First-principles data

When HfNb5Pd2 (space group Immm) (+1% isotropic strain within the (100) plane) is calculated with r²SCAN, the lowest optical phonon at the zone centre (negative if imaginary) is 56.69 cm⁻¹.
When a (100) film of CrP2 (about 7 Å thick) is calculated with PBEsol+DMFT, the largest lasting moment of a d shell in the paramagnet is 0.391 μB, the largest instantaneous moment of a d shell is 1.940 μB and the mass enhancement of the quasiparticles is 1.328.
When N on O's site next to a vacancy of O in hexagonal La2O3 (space group P-3m1) is calculated with HSE (remark: a level of N_O–v_O may be missing), the binding energy (positive if they attract) (Fermi level at mid-gap) is 0.30 eV, the binding energy (positive if they attract) (Fermi level at the conduction band's bottom) is -0.22 eV and the binding energy (positive if they attract) (between neutral defects) is 2.02 eV.
When V5W2Al (space group I4/mmm) is calculated with r²SCAN, the resistivity times mean free path along worst axis is 10.7 ×10⁻¹⁶ Ω m².
When YB12H12 (space group C2/c) is calculated with r²SCAN, the calculated least direct gap is 1.10 eV.
When ScGa4AlSb6 (space group P3m1) is calculated with r²SCAN, the hole mass (harmonic mean over directions) is 0.169 m_e.
We ran r²SCAN on CdCrRh2 (space group P4/mmm) (remark: doubtful: a missing or small moment may come from starting with too little spin, or none) and found that its bulk modulus is 196 GPa.
We ran HSE12 on HfTi2Cr2N5 (space group R3m) (+1.6% isotropic strain within the (0001) plane) and found that its volume is 10 Å³/atom.